Calculated properties

[r2SCAN+U] Ta4Mn11O21 (0001) [P-3c1, #165]: adsorption energy of H2O on a metal or metalloid ion = -0.84 eV, adsorption energy of NH3 on a metal or metalloid ion = -0.87 eV, adsorption energy of H2O on a metal or metalloid ion less that of NH3 = 0.03 eV
[r2SCAN meta-GGA] NbCoO4 (001) [C2/m, #12]: adsorption energy of H2O on a metal or metalloid ion = -1.15 eV, adsorption energy of NH3 on a metal or metalloid ion = -1.54 eV, adsorption energy of H2O on a metal or metalloid ion less that of NH3 = 0.39 eV